Simulation summary

Ca4PbS5 (space group C2/m) by r2SCAN meta-GGA → CBM effective mass 0.53 m₀
orthorhombic Sr2Pd2Ge (space group Fdd2, orthorhombic), (111)-oriented surface, terminated by half a layer of SrPd over Sr by r2SCAN meta-GGA → average surface energy 0.83 J m-2, mean direction-averaged surface stress (tensile positive) 1.1 N/m
trigonal In4Sb2S9 (space group P-3c1, trigonal) by r2SCAN + spin-orbit coupling (remark: The undoped crystal's own electrons and holes change the coefficient by 10 μV/K or more up to 10¹⁸ per cm³ at 900 K, and the second set's often at heavier doping and lower temperature too. Those values hang on the gap, and on giving electrons and holes the same relaxation time. r2SCAN usually makes a gap too narrow. HSE06 gives these bands a gap of 1.43 eV) → intrinsic carrier concentration at 600 K 7.7e+15 cm⁻³, intrinsic carrier concentration at 900 K 5e+17 cm⁻³
monoclinic Hf4CoNiAs2 (space group Pm, monoclinic) by r2SCAN meta-GGA → absolute value of the nuclear quadrupole coupling constant of nickel 15.0 MHz, highest nuclear quadrupole resonance frequency of nickel 8.05 MHz